DFT results

monoclinic NiSnF₄ (space group No. 5) / r2SCAN+U+rVV10 / Curie temp.: 23 K / mean-field ordering temperature: 45 K / ΘCW: -47 K / energy width of the spin-wave spectrum: 12 meV
monoclinic Ti₅NbC₃ (space group No. 12) / r2SCAN / Ti-3d N(EF) per eV per Ti atom: 0.80 / Nb-4d N(EF) per eV per Nb atom: 0.55 / C-2p N(EF) per eV per C atom: 0.056